{"compound": "monoclinic PtAu(SO4)2", "space_group": "C2/m", "system": "(10-1) surface, top layer O, then 3 O", "method": "r²SCAN", "empty surface state depth below E_C [eV]": 0.38, "isotropic surface stress f (tensile positive) [N/m]": 0.6}
{"compound": "β-tin tetraborate", "system": "(110) surface, top layer O, then Sn", "method": "r²SCAN", "empty surface state depth below E_C [eV]": 0.33, "isotropic surface stress f (tensile positive) [N/m]": 0.4}